DFT results

When Gd₂Sc₂OsCl₄ in No. 9 is calculated with PBE, unrelaxed, the mean altermagnetic splitting in PBE is 0.037 eV, the largest altermagnetic splitting in PBE is 0.14 eV and the largest site moment in PBE is 6.92 μB.